1. intermetallic WFe [Pm-3m]: r2SCAN meta-GGA formation energy 0.24 eV atom⁻¹
2. V7SbO20 [P4/n]: r²SCAN+rVV10 formation energy -2.34 eV atom⁻¹
3. intermetallic LiIrAl2 [Fm-3m]: r2SCAN meta-GGA formation energy -0.78 eV atom⁻¹
4. MgMnF6 (magnesium manganese fluoride) [P-31c]: r²SCAN+U formation energy -3.04 eV atom⁻¹
5. intermetallic NiZnAl [Imma]: SOGGA (remark: doubtful: it includes the strain energy of another functional's geometry) formation energy -0.29 eV atom⁻¹
6. Ho3Rh9Sn3Si2 (holmium rhodium tin silicide) [P-62m]: r2SCAN meta-GGA formation energy -0.96 eV atom⁻¹
7. NaPuVBr6 (sodium plutonium vanadium bromide) [P-31c]: r²SCAN+U formation energy -1.67 eV atom⁻¹
8. intermetallic Sc3Au2Zn [P4/mmm]: MS-PBEl formation energy -0.77 eV atom⁻¹
9. HfNbSi2 [P21/m]: r2SCAN meta-GGA formation energy -0.72 eV atom⁻¹
10. LuNbO4 (lutetium niobate) [F-43m]: r²SCAN+D3(BJ) formation energy -3.08 eV atom⁻¹
11. intermetallic YZn2Ga3 [P-1]: r2SCAN meta-GGA formation energy -0.35 eV atom⁻¹
12. KPbAcCl6 (potassium lead actinium chloride) [P4_2nm]: r²SCAN+rVV10 formation energy -2.21 eV atom⁻¹
13. B2P2O7F2 [C2]: r2SCAN meta-GGA formation energy -2.55 eV atom⁻¹
14. CuC12N4H8Br2 [P-1]: r²SCAN+rVV10 formation energy 0.04 eV atom⁻¹
15. LaScPt2Si2 (lanthanum scandium platinum silicide) [P-3m1]: r2SCAN meta-GGA formation energy -1.25 eV atom⁻¹
16. YIrAl [Pnma]: DFT (PBEsol) formation energy -0.92 eV atom⁻¹
17. Sc2Mn4Al3C3 [C2/c]: r2SCAN meta-GGA formation energy -0.40 eV atom⁻¹
18. SiB3 [Imma]: r2SCAN meta-GGA formation energy -0.04 eV atom⁻¹
19. Ta3WIr4 [Pmmm]: r2SCAN meta-GGA formation energy -0.58 eV atom⁻¹
20. Ni4P3S5 [R3]: r2SCAN meta-GGA formation energy -0.40 eV atom⁻¹
21. intermetallic ZrTiPd [P4/nmm]: DFT-LDA (remark: doubtful: it includes the strain energy of another functional's geometry) formation energy -0.45 eV atom⁻¹
22. YAgPo2 [R-3m]: DFT (PBEsol) formation energy -0.58 eV atom⁻¹
23. Ni6O7 (nickel oxide) [P-1]: r²SCAN+U formation energy -1.10 eV atom⁻¹
24. Fe0.75Co0.25Sn2 [I4/mcm], statistically disordered mixed crystal: r2SCAN meta-GGA formation energy 0.13 eV atom⁻¹